Calculated properties

At the HISS level, the Tl2ReCl2Br4(110) surface [C2/m, monoclinic] (17.2 Å film) (remark: not the ground state) shows a surface ionization energy of 7.2 eV.
According to r2SCAN+rVV10 with HSE06 band edges, a F-on-Se substitution in Ag2SnSe2S [Cmc21, orthorhombic] has a transition level above valence band (+1/-1) of 0.63 eV and a transition level below conduction band (+1/-1) of 0.18 eV.
According to r²SCAN, SbB2O4F [P32, trigonal] has a rms displacement at 298 K (F, c) of 0.106 Å and a rms displacement at 298 K (F, perpendicular to c) of 0.128 Å.
According to PET-MAD-S 1.6 (machine-learned potential), LaZn2AlGe [Imm2, orthorhombic] has a volume of 19 Å³ per atom.
At the r2SCAN+SOC level, Hg3CdTe4 [Pmn21, orthorhombic] (remark: The undoped crystal's own electrons and holes change the coefficient by 10 μV/K or more up to 10¹⁹ per cm³ at 300 K, up to 10¹⁹ at 600 K and up to 10²⁰ at 900 K, and the second set's often at heavier doping and lower temperature too. Those values, of which some even have their sign reversed, hang on the gap, and on giving electrons and holes the same relaxation time. r2SCAN can close a real gap) shows a undoped conductivity over relaxation time (300 K) of 0.49 ×10¹⁸ per Ω m s, a undoped conductivity over relaxation time (600 K) of 1.3 ×10¹⁸ per Ω m s and a undoped conductivity over relaxation time (900 K) of 2.4 ×10¹⁸ per Ω m s.
At the r²SCAN level, RbNpV2O8 [C2/m, monoclinic] shows an electron density of states mass of 2.1 m_e, an effective density of conduction states at 300 K of 7.8e+19 per cm³, a distance to the next conduction band of its spin of 0.21 eV, a distance to the conduction bottom of the other spin of 0.66 eV, a hole mass of 42 m_e and a hole density of states mass of 15 m_e.
At the PBEsol level, InAl5PAs5 [Pmm2, orthorhombic] (at 8 GPa) (remark: without LO-TO splitting) shows a top optical phonon of 467 cm⁻¹.
According to r²SCAN, Sr2ScBiO6 [R-3, rhombohedral] (remark: doubtful) has a hole mass (harmonic mean over directions) of 3.106 m_e.